{"formula": "cubic InGa7Sb8", "sg": "F-43m, No. 216", "xc": "PBEsol", "mean lattice thermal conductivity at 300 K [W/(m K)]": 16.78, "mean lattice thermal conductivity at 300 K with a single isotope of each element [W/(m K)]": 16.99, "observed": "Ga0.875In0.125Sb (alloy, F-43m): thermal conductivity = 0.08 W/(cm K) (polycrystal, 300 K)"}
{"formula": "delafossite CuAlO2", "sg": "R-3m", "xc": "r2SCAN", "mean lattice thermal conductivity at 300 K [W/(m K)]": 64.18, "lattice thermal conductivity across the c axis at 300 K [W/(m K)]": 58.57, "lattice thermal conductivity along the c axis at 300 K [W/(m K)]": 75.39, "mean lattice thermal conductivity at 300 K with a single isotope of each element [W/(m K)]": 65.11, "observed": "thermal conductivity = 3.5 W/(m K) (delafossite, 298 K, bulk material), thermal conductivity = 3.5 W/(m K) (delafossite, 298 K)"}
{"formula": "inverse spinel magnesium gallium oxide", "sg": "Imma, No. 74", "xc": "PET-OMAD-S+D3(BJ) (machine-learned potential)", "mean lattice thermal conductivity at 300 K [W/(m K)]": 29.08, "mean lattice thermal conductivity at 300 K with a single isotope of each element [W/(m K)]": 29.65, "observed": "MgGa2O4 (spinel, Fd-3m): thermal conductivity = 16.26 W/(m K) (single crystal, 298 K)"}
{"formula": "tetragonal InAl2BN4", "sg": "P-42m, No. 111", "case": "5 GPa", "xc": "PET-OMAD-S+D3(BJ) (machine-learned potential)", "mean lattice thermal conductivity at 300 K [W/(m K)]": 61.77, "lattice thermal conductivity across the c axis at 300 K [W/(m K)]": 64.65, "lattice thermal conductivity along the c axis at 300 K [W/(m K)]": 56.00, "mean lattice thermal conductivity at 300 K with a single isotope of each element [W/(m K)]": 62.45}
{"formula": "cubic Cd4Te3Se", "sg": "P-43m, No. 215", "xc": "PET-OMat-S (machine-learned potential)", "mean lattice thermal conductivity at 300 K [W/(m K)]": 4.106, "mean lattice thermal conductivity at 300 K with a single isotope of each element [W/(m K)]": 4.148}
{"formula": "trigonal CsLiZnO2", "sg": "P3m1, No. 156", "xc": "r2SCAN", "mean lattice thermal conductivity at 300 K [W/(m K)]": 3.637, "lattice thermal conductivity across the c axis at 300 K [W/(m K)]": 4.120, "lattice thermal conductivity along the c axis at 300 K [W/(m K)]": 2.671, "mean lattice thermal conductivity at 300 K with a single isotope of each element [W/(m K)]": 3.648}
{"formula": "rhombohedral zinc fluorotitanate", "sg": "R-3, No. 148", "xc": "PET-OMat-S (machine-learned potential)", "mean lattice thermal conductivity at 300 K [W/(m K)]": 2.122, "lattice thermal conductivity across the c axis at 300 K [W/(m K)]": 1.990, "lattice thermal conductivity along the c axis at 300 K [W/(m K)]": 2.386, "mean lattice thermal conductivity at 300 K with a single isotope of each element [W/(m K)]": 2.126}
{"formula": "LiNbO3-type MgTiO3", "sg": "R3c", "xc": "PET-OMAD-S+D3(BJ) (machine-learned potential)", "mean lattice thermal conductivity at 300 K [W/(m K)]": 12.89, "lattice thermal conductivity across the c axis at 300 K [W/(m K)]": 12.89, "lattice thermal conductivity along the c axis at 300 K [W/(m K)]": 12.88, "mean lattice thermal conductivity at 300 K with a single isotope of each element [W/(m K)]": 13.03, "observed": "MgTiO3 (R-3): thermal conductivity = 7.53 W/(m K) (commercial dielectric ceramic grade), thermal conductivity = 6.7 W/(m K) (ceramic, 298 K, 1.7% porosity)"}
{"formula": "InAl3As4", "sg": "Amm2", "xc": "PET-OMat-S (machine-learned potential)", "mean lattice thermal conductivity at 300 K [W/(m K)]": 22.54, "mean lattice thermal conductivity at 300 K with a single isotope of each element [W/(m K)]": 22.58}